Computed values

[r2SCAN+rVV10] orthorhombic CuInSe2TeZr (space group No. 63): real part of the relative permittivity at 633 nm = 11, imaginary part of the dielectric constant at a wavelength of 633 nm = 18
[r2SCAN+rVV10] C5H8BrCuF2NO2 (space group P21/m): net magnetic moment μ = 0.00 μB per atom
[DFT (r2SCAN)] monoclinic Bi2Ca2O2Se3 (space group No. 12): energy above the ground-state hull = 17 meV/atom, cohesion energy = 4.10 eV atom⁻¹, mass per unit volume = 6.13 g cm⁻³, formation energy with SOC = -1.582 eV atom⁻¹
[r2SCAN+SOC] orthorhombic F8LiNaY2 (space group No. 63): r2SCAN Eg w/ SOC = 8.22 eV
[DFT (LDA)] orthorhombic Cl2CrF (space group No. 71), Cl-site Br, 1 of 16 replaced: calculated largest gap near EF = 1.045 eV, calculated HOMO-LUMO gap = 1.045 eV
[DFT-PBEsol] orthorhombic Ca2MnO3 (space group No. 71): lowest optical phonon frequency at Γ (imaginary shown as negative) = 178.8 cm^-1
[DFT (r2SCAN)] 10H-CSi (space group No. 156), for T = 300 K: upper cut-off frequency enclosing 50% of the integrated spectral thermal conductivity κ(ω) = 167 cm^-1, upper cut-off frequency enclosing 90% of the integrated spectral thermal conductivity κ(ω) = 360 cm^-1
[DFT (r2SCAN)] orthorhombic Pt3Sr2 (space group No. 71): L* value = 70, redness (a*) = 5, colour coordinate b* = 0.00, C*ab = 5
[r2SCAN+rVV10] MgGaS2Cl (space group R3m): average volume per atom = 21.1 Å3/atom
[DFT (r2SCAN)] monoclinic Br3CsRe6S8 (space group No. 14): average volume of cesium atoms by Bader partitioning = 43.3 Å^3, average volume of rhenium atoms by Bader partitioning = 13.4 Å^3, average volume of sulfur atoms by Bader partitioning = 26.3 Å^3, average volume of bromine atoms by Bader partitioning = 39.3 Å^3
[DFT (r2SCAN)] tetragonal CaGe2MnPt (space group No. 119): formation energy = -0.70 eV atom⁻¹
[DFT (r2SCAN)] BaCu2O2 (space group I41/amd), +1.5% shear strain between [100] and [001]: lowest optical phonon frequency at Γ (imaginary shown as negative) = 49.94 cm^-1
[DFT (r2SCAN)] triclinic B4Bi2CaO10 (space group No. 2): valence-band separation Ev1 − Ev2 = 0.17 eV
[PET-OMat-S (machine-learned potential)] trigonal Al3Ni2Ru4Ti3 (space group No. 164), P-3m1-ordered, unlike-pair fraction 67% (remark: without LO-TO splitting): maximum zone-center phonon frequency (no LO-TO splitting) = 333 cm^-1
[r2SCAN+SOC] Ni8IrPt2 (space group P-1): magnetic anisotropy constant K = 5.21 MJ/m³, MAE = 0.47 meV per magnetic atom, μ₀H_K = 18 T, magnetic hardness parameter κ = 3.60, BH_max limit = 100 kJ/m³, magnetic polarization J (spin only) = 0.71 T
[DFT (r2SCAN)] alpha-CuGaO2: valence-band separation Ev1 − Ev2 = 0.71 eV
[DFT (r2SCAN)] tetragonal Bi2NiRuZr2 (space group No. 122): wavenumber of the most intense infrared band = 207 cm^-1, integrated molar absorption coefficient of the strongest IR band = 902 km/mol, total infrared absorption intensity = 2420 km/mol, max. polar LO freq. = 240 cm^-1
[r2SCAN+rVV10] rhombohedral HNbTe2 (space group No. 160): shear modulus μ = 28.6 GPa, E = 70.1 GPa, Poisson coefficient = 0.23, mass per unit volume = 7.04 g cm⁻³, bulk modulus B = 33.0 GPa, universal anisotropy index (5G_V/GR + KV/KR − 6) = 3.7
[DFT-PBEsol] RbK2F3 (space group Immm) (remark: doubtful): mh* (harmonic average over directions) = 4.641 m_e
[DFT (LDA)] monoclinic Fe2La2RuSi6Y (space group No. 12) (remark: doubtful: it includes the strain energy of another functional's geometry): La2YFe3Si6–La2YRu3Si6 mixing energy (C2/m endmembers as reference) = 0.875 meV/atom
[DFT-PBEsol] tetragonal NbSbTa2 (space group No. 131): N(E) within ~0.2 eV of EF = 0.457 states/eV per atom, polycrystalline shear modulus in the Voigt-Reuss-Hill approximation = 91.31 GPa, polycrystalline Young's modulus (Hill) = 237.3 GPa, C11 = 372.0 GPa, C12 = 109.3 GPa, C13 = 114.9 GPa
[r2SCAN+rVV10] monoclinic B2F4 (space group No. 14): average volume per atom = 11.9 Å3/atom
[r2SCAN+rVV10 with HSE06 band edges] F-43m CdTe(110) on I-42d AgInTe2(110) (remark: not checked against measurements): valence band offset Ev(film) − Ev(substrate) = -0.25 eV, conduction band offset Ec(film) − Ec(substrate) = 0.24 eV
[DFT (r2SCAN)] cubic OsReTa2 (space group No. 225): formation energy = -0.43 eV atom⁻¹